r2SCAN+rVV10 with HSE06 band edges gives cadmium tin arsenide (110) on top of silica (100) (P4_12_12) a valence-band offset (CdSnAs2 minus SiO2) of 3.30 eV and a conduction-band offset (CdSnAs2 minus SiO2) of -4.07 eV.